Simulation summary

Task: estimate the r2SCAN+rVV10 result for LiIn2SnBr5 [Cmc2_1].
Answer: theoretical smallest direct gap including spin–orbit coupling (SOC) 1.92 eV

Q: What does r²SCAN give for ZrWMoO8 [R3]?
A: The theoretical smallest direct gap including spin–orbit coupling (SOC) is 3.49 eV.

Q: What does r²SCAN give for RbTl2Zn2F7 [I4/mmm]?
A: The theoretical smallest direct gap including spin–orbit coupling (SOC) is 4.20 eV.

Task: estimate the r²SCAN result for KNaOsO4 [I-4].
Answer: theoretical smallest direct gap including spin–orbit coupling (SOC) 1.59 eV

Q: What does r²SCAN give for BaBiO(AsO4) [P-1]?
A: The theoretical smallest direct gap including spin–orbit coupling (SOC) is 3.68 eV.

Task: estimate the r2SCAN+rVV10 result for Ga4SnTe7 [Pmn2_1].
Answer: theoretical smallest direct gap including spin–orbit coupling (SOC) 1.13 eV

Task: estimate the r2SCAN+rVV10 result for Cs2PaSeI5 [I4mm].
Answer: theoretical smallest direct gap including spin–orbit coupling (SOC) 1.38 eV

Q: What does r2SCAN+rVV10 give for SrHgGa2Cl8 [R-3]?
A: The theoretical smallest direct gap including spin–orbit coupling (SOC) is 3.09 eV.

Task: estimate the r²SCAN result for PbY3O6 [R-3].
Answer: theoretical smallest direct gap including spin–orbit coupling (SOC) 2.19 eV

Q: What does r²SCAN give for NaVTeO6 [P-31c]?
A: The theoretical smallest direct gap including spin–orbit coupling (SOC) is 2.02 eV.

Task: estimate the r²SCAN result for BiGaO3 [P4mm].
Answer: theoretical smallest direct gap including spin–orbit coupling (SOC) 2.81 eV

Task: estimate the r2SCAN+rVV10 result for Li4HgSb2 [R-3m].
Answer: theoretical smallest direct gap including spin–orbit coupling (SOC) 1.05 eV

Task: estimate the r2SCAN+rVV10 result for RhIrCl6 [C2].
Answer: theoretical smallest direct gap including spin–orbit coupling (SOC) 1.51 eV

Task: estimate the r2SCAN+rVV10 result for β-TeI [C2/m].
Answer: theoretical smallest direct gap including spin–orbit coupling (SOC) 0.95 eV
In experiments on TeI (α, P-1), the optical gap is 1.0 eV (powder, diffuse reflectance).

Q: What does r2SCAN+rVV10 give for Sb3O2F5 [P2/c]?
A: The theoretical smallest direct gap including spin–orbit coupling (SOC) is 4.06 eV.

Task: estimate the r²SCAN result for Ra3OsO7 [P4/mbm].
Answer: theoretical smallest direct gap including spin–orbit coupling (SOC) 0.30 eV

Task: estimate the r2SCAN+rVV10 result for Au2Se3 [C2/c].
Answer: theoretical smallest direct gap including spin–orbit coupling (SOC) 0.22 eV

Task: estimate the r2SCAN+rVV10 result for ZnInSnCl5 [C2/c].
Answer: theoretical smallest direct gap including spin–orbit coupling (SOC) 3.26 eV

Q: What does r2SCAN+rVV10 give for BaCu2SnSe4 [I222]?
A: The theoretical smallest direct gap including spin–orbit coupling (SOC) is 0.59 eV.
As measured, BaCu2SnSe4 (orthorhombic, Ama2) has a band gap of 1.72 eV.

Q: What does r²SCAN give for RaCa2Y6O12 [P-6]?
A: The theoretical smallest direct gap including spin–orbit coupling (SOC) is 3.79 eV.

Q: What does r2SCAN+rVV10 give for Tl5GaBr6 [C2/m]?
A: The theoretical smallest direct gap including spin–orbit coupling (SOC) is 1.90 eV.

Task: estimate the r²SCAN result for PbYF5 [C2/c].
Answer: theoretical smallest direct gap including spin–orbit coupling (SOC) 5.32 eV